Computed values

Q: What does r2SCAN meta-GGA give for Mn$_{2}$Pt$_{9}$Sb (manganese platinum antimonide) in #123?
A: The magnetic moment per formula unit is 0.00 μB.

Q: What does r2SCAN+U+rVV10 give for InTiI$_{4}$ (indium titanium iodide) in #12?
A: The magnetic moment per formula unit is 0.00 μB.

Task: estimate the PBE+U result for GdRuAu$_{2}$Cu$_{8}$ intermetallic in #194 (remark: another spin order may be lower).
Answer: magnetic moment per formula unit 7.12 μB

Task: estimate the r2SCAN meta-GGA result for AlLiSi$_{2}$O$_{6}$ in #15.
Answer: magnetic moment per formula unit 0.00 μB

Task: estimate the r2SCAN+rVV10 result for Pb2SI2 in R-3m.
Answer: magnetic moment per formula unit 0.00 μB

Q: What does r2SCAN+rVV10 give for HfInB (hafnium indium boride) in #12?
A: The magnetic moment per formula unit is 0.00 μB.

Q: What does r2SCAN+rVV10 give for calcite-type aluminium orthoborate?
A: The magnetic moment per formula unit is 0.00 μB.

Q: What does r2SCAN meta-GGA give for MoCu3 in P3?
A: The magnetic moment per formula unit is 0.00 μB.

Task: estimate the DFT-LDA result for VPd$_{2}$ intermetallic in #63.
Answer: magnetic moment per formula unit 0.34 μB

Task: estimate the r2SCAN+U result for Cu6MgOF11 in P1.
Answer: magnetic moment per formula unit 0.00 μB

Task: estimate the r2SCAN+rVV10 result for HgIn2Te2 in P21/m.
Answer: magnetic moment per formula unit 0.00 μB

Q: What does revPBE give for marcasite iron ditelluride?
A: The magnetic moment per formula unit is 0.00 μB.

Task: estimate the r2SCAN meta-GGA result for Pt5Co2Sn in I4/mmm (remark: another spin order may be lower).
Answer: magnetic moment per formula unit 5.02 μB

Q: What does DFT (PBE) give for AsFe$_{2}$SbO$_{6}$ in #160 (remark: not the ground state)?
A: The magnetic moment per formula unit is 9.95 μB.

Task: estimate the r2SCAN meta-GGA result for NiPt in I41/amd.
Answer: magnetic moment per formula unit 1.27 μB

Q: What does r2SCAN+rVV10 give for SnYLaBaOS in #123?
A: The magnetic moment per formula unit is 0.00 μB.